First-principles data

Crystal  Method  Remark  Result  measured
β-Mo2N (001) on a tetragonal Ni3P (110) substrate  r2SCAN+rVV10  -  ideal work of separation (W_sep) 3.26 J/m²; shortest interatomic distance across the interface 1.98 Å; work function of Mo2N minus that of Ni3P -1.29 eV  -
trigonal Ta2C (01-11) on a tetragonal GeO2 (100) substrate  r2SCAN+rVV10  this method failed a lab check: work of separation  ideal work of separation (W_sep) 2.47 J/m²  -
Pmmn Cu3Sn(001) on Fm-3m HfN(100)  r2SCAN+rVV10  -  ideal work of separation (W_sep) 1.85 J/m²; shortest interatomic distance across the interface 2.09 Å; work function of Cu3Sn minus that of HfN 2.40 eV  -
F-43m BN(110) on I-42d CdSnAs2(110)  r2SCAN+rVV10  -  ideal work of separation (W_sep) 0.348 J/m²; shortest interatomic distance across the interface 2.29 Å; interface dipole potential 0.566 eV  -
tetragonal YB4 (110) on a hexagonal Hf (10-10) substrate  r2SCAN+rVV10  -  ideal work of separation (W_sep) 4.20 J/m²; shortest interatomic distance across the interface 2.33 Å; work function of YB4 minus that of Hf 0.77 eV  -
In(101) on SiO2(110) (rutile structure)  r2SCAN+rVV10  this method failed a lab check: a work of adhesion's change between two substrates  separation work 0.580 J/m²; W_ad (capped at 2γ_metal) 0.583 J/m²; equilibrium contact angle 82.6 °  In on SiO2: work of adhesion 0.208 J/m² (429 K, liquid metal, in ultrahigh vacuum, sessile drop)
Pt(001) on MgWO4(−111) (wolframite structure)  r2SCAN+rVV10  this method failed a lab check: a work of adhesion's change between two substrates  separation work 0.91 J/m²; W_ad (capped at 2γ_metal) 0.91 J/m²; equilibrium contact angle 130 °  -
olivine-type BeAl2O4 (100) on a monoclinic La2Si2O7 (001) substrate  r2SCAN+rVV10  -  ideal work of separation (W_sep) 2.00 J/m²; shortest interatomic distance across the interface 1.78 Å; interface dipole potential 0.513 eV  -
orthorhombic SnS (100) on a trigonal Te (10-10) substrate  r2SCAN+rVV10  -  ideal work of separation (W_sep) 0.325 J/m²; shortest interatomic distance across the interface 3.41 Å; interface dipole potential -0.0794 eV  -
pyrite-type CuS2 (100) on a rock-salt LiH (100) substrate  r2SCAN+rVV10  this method failed a lab check: work of separation  ideal work of separation (W_sep) 0.360 J/m²  -
rhombohedral BaGeF6 (11-20) on a trigonal HfS2 (0001) substrate  r2SCAN+rVV10  -  ideal work of separation (W_sep) 0.210 J/m²; shortest interatomic distance across the interface 2.90 Å; interface dipole potential -0.00844 eV  -
matlockite-type PbBrF (001) on a cubic Ge (100) substrate  r2SCAN+rVV10  -  ideal work of separation (W_sep) 0.378 J/m²; shortest interatomic distance across the interface 3.61 Å; interface dipole potential 0.476 eV  -
CuZn (110)/ThO2 (110) (fluorite structure)  r2SCAN+rVV10  this method failed a lab check: a work of adhesion's change between two substrates  separation work 0.94 J/m²; W_ad (capped at 2γ_metal) 0.94 J/m²; equilibrium contact angle 115 °  -
SiO2 (001) (P41212) on a rhombohedral Ge4As2Te7 (0001) substrate  r2SCAN+rVV10  -  ideal work of separation (W_sep) 0.780 J/m²; shortest interatomic distance across the interface 2.27 Å; interface dipole potential 2.64 eV  -
P4/nmm PbClF(001) on P4/nmm PrOI(001)  r2SCAN+rVV10  -  ideal work of separation (W_sep) 0.34 J/m²; shortest interatomic distance across the interface 3.67 Å; interface dipole potential 0.51 eV  -
Rh (111)/LaInO3 (100) (orthorhombic perovskite structure)  r2SCAN+rVV10  this method failed a lab check: a work of adhesion's change between two substrates  separation work 1.85 J/m²; W_ad (capped at 2γ_metal) 1.85 J/m²; equilibrium contact angle 108 °  -
Fm-3m Au(111) on Aea2 Si2CN4(100)  r2SCAN+rVV10  this method failed a lab check: work of separation  ideal work of separation (W_sep) 0.849 J/m²  -
P63/m LaBr3(10-10) on Fm-3m CaF2(111)  r2SCAN+rVV10  -  ideal work of separation (W_sep) 0.133 J/m²; shortest interatomic distance across the interface 2.88 Å; interface dipole potential -0.0789 eV  -
tetragonal BaMoO4 (112) on a trigonal Ge2As2Te5 (0001) substrate  r2SCAN+rVV10  -  ideal work of separation (W_sep) 0.41 J/m²; shortest interatomic distance across the interface 2.82 Å; interface dipole potential -0.06 eV  -
orthorhombic Ca3SiO (110) on a TiO2 (110) (P42/mnm) substrate  r2SCAN+rVV10  -  ideal work of separation (W_sep) 1.56 J/m²; shortest interatomic distance across the interface 2.24 Å; interface dipole potential -2.18 eV  -
orthorhombic FeAl6 (100) on a cubic TiN (100) substrate  r2SCAN+rVV10  -  ideal work of separation (W_sep) 1.65 J/m²; shortest interatomic distance across the interface 1.96 Å; work function of FeAl6 minus that of TiN 1.12 eV  -
cubic YZn (110) on a cubic CaO (100) substrate  r2SCAN+rVV10  this method failed a lab check: work of separation  ideal work of separation (W_sep) 1.08 J/m²  -
P4/nmm SnO(001) on C2/m As2Te3(001)  r2SCAN+rVV10  -  ideal work of separation (W_sep) 0.331 J/m²; shortest interatomic distance across the interface 3.22 Å; interface dipole potential -0.276 eV  -
P-4m2 InGaAs2(112) [zincblende (110)] on I-42d CuGaTe2(110), fit 2  r2SCAN+rVV10  -  ideal work of adhesion 1.19 J/m²; shortest interatomic distance across the interface 2.35 Å; interface dipole energy -0.02 eV  -